{"formula": "RhBiS", "sg": "P2₁3", "xc": "r2SCAN+D4", "volume of the unit cell (12 atoms) [Å³]": 233.6, "volume per atom [Å³]": 19.47}
{"formula": "InBNSb", "sg": "P3m1", "xc": "PBE+D4", "volume of the unit cell (4 atoms) [Å³]": 69.78, "volume per atom [Å³]": 17.44}
{"formula": "ZrHf₂CN₂", "sg": "Pm", "xc": "SCAN", "volume of the unit cell (12 atoms) [Å³]": 143.3, "volume per atom [Å³]": 11.94}
{"formula": "Cd₃Zr", "sg": "Pm3̄m", "xc": "AM05", "volume of the unit cell [Å³]": 81.02, "number of formula units Z": 1}
{"formula": "Al₅Co₂Ta", "sg": "I4/mmm", "xc": "DFT-r2SCAN", "volume of the unit cell (Z = 2) [Å³]": 215.8}
{"formula": "IrRu2Fe6Ni3", "sg": "Cmmm", "xc": "DFT-PBEsol", "volume of the unit cell [Å³]": 279.0, "number of formula units Z": 2, "volume per atom [Å³]": 11.62}
{"formula": "jeppeite (Ti₆K₂O₁₃)", "xc": "DFT-r2SCAN", "volume of the unit cell [Å³]": 533.0, "number of atoms in the cell": 42}
{"formula": "TaBiBa₂O₆", "sg": "P4/mmm", "xc": "CHGNet 0.3.0 (machine-learned potential)", "volume of the unit cell (Z = 1) [Å³]": 164.2, "volume per atom [Å³]": 16.42}
{"formula": "In4SnSb2Se", "sg": "I-42m", "xc": "vdW-DF-C09", "volume of the unit cell [Å³]": 549.8, "number of atoms in the cell": 16, "volume per atom [Å³]": 34.36}
{"formula": "Sn₂PtTi₆", "sg": "P6̄2m", "xc": "r2SCAN+SOC", "volume of the unit cell [Å³]": 162.7, "number of formula units Z": 1, "volume per atom [Å³]": 18.08}
{"formula": "Al₂Sc₃N₅", "sg": "C2/m", "xc": "DFT-PBEsol", "volume of the unit cell [Å³]": 201.5, "number of atoms in the cell": 20}
{"formula": "SiSn", "sg": "P6̄m2", "xc": "PET-OMAD-S (machine-learned potential)", "volume of the unit cell [Å³]": 107.4, "number of formula units Z": 2, "volume per atom [Å³]": 26.84}
{"formula": "OsCl₅", "sg": "C2/m", "xc": "r2SCAN+rVV10", "volume of the unit cell [Å³]": 582.5, "number of formula units Z": 4}
{"formula": "GeSn5N8", "sg": "I-4", "xc": "PET-OMat-S (machine-learned potential)", "volume of the unit cell (28 atoms) [Å³]": 411.5}
{"formula": "AlInN₂", "sg": "Pm", "xc": "PET-OMat-S (machine-learned potential)", "volume of the unit cell [Å³]": 129.4, "number of formula units Z": 3, "volume per atom [Å³]": 10.78}
{"formula": "Pd2CoNiGe2", "sg": "P-4m2", "xc": "DFT-r2SCAN", "volume of the unit cell [Å³]": 80.72, "number of formula units Z": 1, "volume per atom [Å³]": 13.45}
{"formula": "GaNi₂As", "sg": "Pmn2₁", "xc": "DFT-PBEsol", "volume of the unit cell [Å³]": 105.4, "number of atoms in the cell": 8}
{"formula": "Pd₆Na₂B", "sg": "Fm3̄m", "xc": "DFT-r2SCAN", "volume of the unit cell (36 atoms) [Å³]": 542.2}
{"formula": "VPt2S6", "sg": "P-3m1", "xc": "r2SCAN+rVV10", "volume of the unit cell [Å³]": 166.8, "number of atoms in the cell": 9, "volume per atom [Å³]": 18.53}
{"formula": "NiPdSi₂", "sg": "P2₁/m", "xc": "DFT-PBEsol", "volume of the unit cell [Å³]": 106.3, "number of formula units Z": 2}
{"formula": "AuCoF₈", "sg": "C2/m", "xc": "r2SCAN+U", "volume of the unit cell (Z = 2) [Å³]": 262.2}
{"formula": "Sn₂Sc₆N", "sg": "Fm3̄m", "xc": "DFT-PBEsol", "volume of the unit cell (Z = 4) [Å³]": 700.9}
{"formula": "InAlGa₂As₂Bi₂", "sg": "Pm", "xc": "DFT-PBEsol", "volume of the unit cell (8 atoms) [Å³]": 226.9}
{"formula": "defect chalcopyrite Ga₂CdS₄", "xc": "DFT-r2SCAN", "volume of the unit cell (14 atoms) [Å³]": 319.9, "volume per atom [Å³]": 22.85}
{"formula": "Ac₂O₃", "sg": "P3̄m1", "xc": "r2SCAN+rVV10", "volume of the unit cell (Z = 1) [Å³]": 90.59}
{"formula": "Ni₂SrP₄", "sg": "Fddd", "xc": "DFT-r2SCAN", "volume of the unit cell [Å³]": 933.5, "number of formula units Z": 8}
{"formula": "ScY₂Mg", "sg": "P4mm", "xc": "DFT-r2SCAN", "volume of the unit cell (4 atoms) [Å³]": 114.0}
{"formula": "Cd₄SeTe₂S", "sg": "Pm", "xc": "DFT (LDA)", "volume of the unit cell (8 atoms) [Å³]": 237.0}
{"formula": "RbTlGa2Te3", "sg": "C2/m", "xc": "r2SCAN+rVV10", "volume of the unit cell (Z = 4) [Å³]": 952.3}
{"formula": "TaSn₂Se₄Te₂", "sg": "C2/m", "xc": "HSE06+D3(BJ)", "volume of the unit cell [Å³]": 459.2, "number of formula units Z": 2}
{"formula": "cubic double perovskite WZnBa₂O₆", "xc": "PET-MAD-S 1.6+D3(BJ) (machine-learned potential)", "volume of the unit cell (Z = 4) [Å³]": 530.8, "volume per atom [Å³]": 13.27}
{"formula": "SbO", "sg": "P3̄m1", "xc": "rVV10", "volume of the unit cell [Å³]": 223.6, "number of atoms in the cell": 12}